crystal; space group; functional; result
monoclinic Sr₄RhPt; No. 15; DFT (r2SCAN); "volume of the unit cell 777.1 Å³; number of atoms in the cell 24; volume per atom 32.38 Å³"
tetragonal Hf₂Pd; No. 139; DFT (PBEsol); unit cell volume (Z = 2) 112.3 Å³